Within r²SCAN+rVV10, BiPb<sub>2</sub>TlTeSe<sub>3</sub> (space group Pmmm, No. 47) is found to have a net magnetic moment of 0.00 μB per formula unit. MgGe(BO3)2 (space group R-3) was studied in HSE06, where its net magnetic moment equals 0.00 μB per formula unit. Sc<sub>2</sub>RbCl<sub>6</sub> (space group C2/m, No. 12) was studied in r²SCAN+rVV10, where its net magnetic moment equals 0.00 μB per formula unit. SnRb<sub>2</sub>O<sub>3</sub> (space group Cmcm, No. 63) was studied in r²SCAN, where its net magnetic moment equals 0.00 μB per formula unit. MnLaF<sub>6</sub> (space group P-1, No. 2) was studied in r²SCAN+U, where its net magnetic moment equals 0.00 μB per formula unit. Within r²SCAN, VMgO<sub>2</sub> (space group Fd-3m, No. 227) is found to have a net magnetic moment of 0.00 μB per formula unit. Within r²SCAN, NpUO<sub>5</sub> (space group C2/c, No. 15) is found to have a net magnetic moment of 0.00 μB per formula unit. Zn2TiO4 (space group P4122) was studied in B3LYP, where its net magnetic moment equals 0.00 μB per formula unit. Within r²SCAN, GaPtNi<sub>6</sub> (space group Fm-3m, No. 225) is found to have a net magnetic moment of 3.48 μB per formula unit. CuAs<sub>2</sub>Te<sub>2</sub> (space group R-3m, No. 166) was studied in rev-vdW-DF2, where its net magnetic moment equals 0.00 μB per formula unit. Within r²SCAN, Mo<sub>3</sub>W<sub>3</sub>Ge<sub>2</sub>Si<sub>10</sub> (space group P4mm, No. 99) is found to have a net magnetic moment of 0.00 μB per formula unit. Within PW91, Fe2PtCo (space group Pmmm) (remark: another spin order may be lower) is found to have a net magnetic moment of 7.26 μB per formula unit. La3O3Se (space group R-3) was studied in r²SCAN+rVV10, where its net magnetic moment equals 0.00 μB per formula unit. Within r²SCAN+U, VMnF<sub>6</sub> (space group P-1, No. 2) is found to have a net magnetic moment of 0.00 μB per formula unit. CuIr<sub>2</sub>Zr (space group Pmmn, No. 59) was studied in r²SCAN, where its net magnetic moment equals 0.00 μB per formula unit. Within PBE, RhRuCaP<sub>2</sub> (space group P4/nmm, No. 129) is found to have a net magnetic moment of 0.00 μB per formula unit. CoNi<sub>2</sub>CsO<sub>6</sub> (space group Cmcm, No. 63) was studied in r²SCAN+U, where its net magnetic moment equals 0.00 μB per formula unit. Within r²SCAN0, HgSiO3 (space group I-4) is found to have a net magnetic moment of 0.00 μB per formula unit. Within r²SCAN+rVV10, LaTe<sub>3</sub> (space group Cmcm, No. 63) is found to have a net magnetic moment of 0.00 μB per formula unit. Within HSE06, NaCuMnSe2 (space group P3m1) (remark: other calculations of this phase find no net moment) is found to have a net magnetic moment of 5.0 μB per formula unit. Within r²SCAN, Ir<sub>3</sub>LuB<sub>4</sub> (space group P6<sub>3</sub>/m, No. 176) is found to have a net magnetic moment of 0.00 μB per formula unit. Within r²SCAN, LiCuMnS2 (space group Fdd2) is found to have a net magnetic moment of 0.00 μB per formula unit. Within PBEsol, Cr<sub>2</sub>GeC MAX phase (space group P6<sub>3</sub>/mmc, No. 194) (remark: the magnetic order is undecided) is found to have a net magnetic moment of 0.00 μB per formula unit. NiCO<sub>3</sub> (space group R-3c, No. 167) was studied in HSE06+D3 (remark: D3 may have made this false; in its own antiferromagnetic order), where its net magnetic moment equals 0.00 μB per formula unit.